Simulation summary

monoclinic HfO2 (space group P21/c), Ba on Hf's site next to Zr on Hf's site by DFT-HSE06 -> metastable (2-/-) double acceptor level above the valence band 1.52 eV, metastable (2-/-) double acceptor level below the conduction band 4.17 eV